DFT results

Al₃GaO₆ (space group R3) by DFT (PBEsol) → volume of the unit cell (hexagonal axes) 265.3 Å³, number of formula units Z 3